Simulation summary

Sr2Ag2US6 in C2/m
functional: r²SCAN+rVV10 shifted to the HSE06 gap
refractive index n at 27° from [100] (λ = 589 nm): 2.71
refractive index for 589 nm light polarised parallel to the b-axis: 3.09
refractive index at 589 nm at 14° to the c axis: 3.48

Y4InAsTe2 in P2/m
functional: r²SCAN+rVV10
ε2^inter(0.5 eV): 25
ε2^inter(0.75 eV): 27
ε2^inter(1 eV): 18
ε2^inter(1.25 eV): 13
ε2^inter(1.5 eV): 10
ε2^inter(2 eV): 8.4

K2PdS2 in Immm
functional: r2SCAN
K 3p PDOS per atom integrated over occupied states: 6.0
VBM-referenced center of mass of the occupied K 3p partial DOS: -13.82 eV
Pd 4d PDOS per atom integrated over occupied states: 9.0
VBM-referenced center of mass of the occupied Pd 4d partial DOS: -2.39 eV
S 3p PDOS per atom integrated over occupied states: 4.9
VBM-referenced center of mass of the occupied S 3p partial DOS: -2.28 eV

Bi4WO8Te in Ima2, (611)-oriented surface
functional: r2SCAN
E_surf: 0.6 J/m²